{"formula": "Ni2Co7", "sg": "#162", "xc": "PBEsol+DMFT", "calculated E_gap [eV]": 0.00}
{"formula": "AlFeMgO4", "sg": "#91", "xc": "r²SCAN+U", "V/N [Å3/atom]": 10.0}
{"formula": "Li3Nb4", "sg": "#191", "xc": "PET-OMat-S (machine-learned potential)", "E_form [eV per atom]": 0.38}
{"formula": "AuHg2", "sg": "P63/mmc", "case": "(10-16) surface", "xc": "r²SCAN+rVV10", "remark": "perhaps lowered by a distortion", "surface energy σ [J/m2]": 0.49}
{"formula": "BiSbSi2O7", "sg": "#5", "xc": "G0W0+BSE", "exciton binding energy (lowest direct state) [eV]": 0.482, "589 nm reflectivity [%]": 11.88, "refractive index at 589 nm": 2.052}
{"formula": "TaY4N5", "sg": "#79", "xc": "Eliashberg theory (on r²SCAN's linear response, with PBEsol's spin-orbit correction)", "r2SCAN superconducting coherence length in the clean limit, including any spin-orbit correction [nm]": 248, "λ⟨ω²⟩ (r2SCAN, with any SOC correction) [meV²]": 828, "α²F-weighted log-average phonon energy from r2SCAN, including any correction for SOC [meV]": 29.9}
{"formula": "ordered AlP0.2Sb0.8", "sg": "#82", "case": "at 4.5 GPa", "xc": "HSE06", "calculated E_gap [eV]": 1.66}
{"formula": "Zn3Ni2Sr", "sg": "#63", "xc": "r²SCAN", "modulus of elasticity in shear [GPa]": 30.3, "Young's modulus (Y) [GPa]": 81.1, "Poisson coefficient": 0.34, "ρ [g/cm3]": 6.59, "bulk modulus [GPa]": 80.7, "elastic anisotropy index Aᵁ": 1.9}